DFT results

Ca$_{2}$HfTaN$_{4}$ (P2/m, monoclinic)
functional: r²SCAN
plasma frequency: 4.45 eV
rms Fermi velocity: 7.05 ×10⁵ m/s
resistivity times mean free path: 17.9 ×10⁻¹⁶ Ω m²
lowest plasma frequency: 4.10 eV
highest plasma frequency: 4.84 eV
resistivity times mean free path along best axis: 15.7 ×10⁻¹⁶ Ω m²